Calculated properties

Mo4Rh3Ir2 in C2/m | r²SCAN | resistivity × MFP, worst axis: 15.5 ×10⁻¹⁶ Ω m²
Sc2Mn3Ni in P63/mmc | r²SCAN | resistivity × MFP, worst axis: 19.6 ×10⁻¹⁶ Ω m² | spin polarisation of the current: 23 %
PdV2Te6 in C2/m | r2SCAN+rVV10 | resistivity × MFP, worst axis: 55.2 ×10⁻¹⁶ Ω m²
ZnZr6N3 in P21/m | r²SCAN | resistivity × MFP, worst axis: 49.6 ×10⁻¹⁶ Ω m²